DFT results

DFT (r2SCAN) predicts that the (001) face of tetragonal Ti3P (P42/n, no. 86) (top layer Ti, then Ti and TiP) has a moment within spheres of topmost atoms (Ti) of 0.98 μB.
DFT (PBEsol) gives DyInCu3Au (R3m) a formation energy of -0.36 eV per atom.
DFT (r2SCAN) predicts that orthorhombic LaPdPt (Imma, no. 74) has a shear modulus of 45.4 GPa, a Young's modulus of 122 GPa, a Poisson ratio of 0.35, a density of 12.2 g/cm³, a hydrostatic bulk modulus of 135 GPa and a universal anisotropy index of 0.34.
DFT (r2SCAN) gives the Mössbauer signal from 193Ir nuclei in monoclinic CaIrZnSn (C2/m, no. 12) an isomer shift against Ir metal (Ir) of 0.33 mm/s.
DFT (r2SCAN) predicts that trigonal Na2CoCuH6 (P-3m1, no. 164) has a hole mass (in the ab plane) of 2.7 m_e and a hole mass (along c) of 0.74 m_e.
r2SCAN+rVV10 predicts that monoclinic TlHgInCl4 (C2/m, no. 12) has a band centre from the valence band top (filled shells, In 5s) of -7.54 eV, an electrons per atom (filled shells, In 5p) of 1.3, an electrons per atom (filled shells, Cl 3p) of 5.4 and a band centre from the valence band top (filled shells, Cl 3p) of -2.64 eV.
DFT (r2SCAN) gives VFeRh2 (P4/mmm) a unscreened plasma energy of free electrons of 5.18 eV, a least unscreened plasma energy over polarisations of 4.93 eV, a lowest plasmon of 10.43 eV, a sunlight absorbed by an opaque piece of 36 %, a daylight through a 10 nm film of 8 % and a width of hyperbolic range of 0.00 eV.
r2SCAN+rVV10 gives triclinic C12H16BrNO3 (P-1, no. 2) an electrons per atom (filled shells, C 2p) of 2.8, a band centre from the valence band top (filled shells, C 2p) of -4.59 eV, an electrons per atom (filled shells, H 1s) of 0.7, a band centre from the valence band top (filled shells, H 1s) of -4.87 eV, an electrons per atom (filled shells, O 2p) of 4.5 and a band centre from the valence band top (filled shells, O 2p) of -3.47 eV.